Simulation summary

r²SCAN gives tetragonal Ta3W (P4/mmm, no. 123) a bulk modulus of 229 GPa.

r²SCAN predicts that monoclinic Bi5Ir2O12 (C2/m, no. 12) has a bulk modulus of 120 GPa.

r2SCAN+rVV10 gives KZnAsO4 (I-4) a bulk modulus of 50 GPa.

r2SCAN+rVV10 gives triclinic C13H16F3NO (P-1, no. 2) a bulk modulus of 10 GPa.

r2SCAN+rVV10 gives hexagonal BaCuSb (P-6m2, no. 187) a bulk modulus of 51 GPa.

r²SCAN predicts that orthorhombic YSc4Se5 (Immm, no. 71) has a bulk modulus of 87 GPa.

GGA-PBEsol gives Hf3MoC4 (Pmmm) a bulk modulus of 274 GPa.

r²SCAN predicts that orthorhombic Ba3Sr (Cmcm, no. 63) has a bulk modulus of 9 GPa.

GGA-PBEsol gives CaIrN (P42/mmc) a bulk modulus of 115 GPa.

r²SCAN predicts that La8Ni2C (C2/m) has a bulk modulus of 22 GPa.

r²SCAN predicts that cubic Nb6SbTe (Pm-3, no. 200) has a bulk modulus of 181 GPa.

r²SCAN gives Ca3ReN3 (Cmcm) a bulk modulus of 93 GPa.

r²SCAN predicts that NaTl-type LiZn (Fd-3m, no. 227) has a bulk modulus of 48 GPa.

r2SCAN+U predicts that orthorhombic SrMn6O11 (Cmc21, no. 36) has a bulk modulus of 171 GPa.

r2SCAN+rVV10 gives monoclinic PtSnS4 (P2/c, no. 13) a bulk modulus of 39 GPa.

GGA-PBEsol predicts that orthorhombic La2Ni8SiGe (Immm, no. 71) has a bulk modulus of 151 GPa.

GGA-PBEsol gives monoclinic Y6As2P3Te (C2/m, no. 12) (with the lattice vectors of La6As2P3Te) a bulk modulus of 36 GPa.

r2SCAN+rVV10 predicts that tetragonal cadmium tin arsenide (P-4m2, no. 115) has a bulk modulus of 58 GPa.

r2SCAN+rVV10 gives BiSe2 (C2/m) a bulk modulus of 32 GPa.

r2SCAN+U predicts that cubic Sr4ZnFe3O12 (Im-3m, no. 229) has a bulk modulus of 145 GPa.

r²SCAN predicts that orthorhombic Ce2Ta2C3 (Cmmm, no. 65) has a bulk modulus of 201 GPa.

r2SCAN+rVV10 predicts that Cs2HfGe2O6 (R-3m) has a bulk modulus of 118 GPa.

r²SCAN predicts that tetragonal sodium lutetium tungstate (I-4, no. 82) has a bulk modulus of 92 GPa.

GGA-PBEsol gives tetragonal Ba2Cu2MnO2Se2 (I4/mmm, no. 139) a bulk modulus of 75 GPa.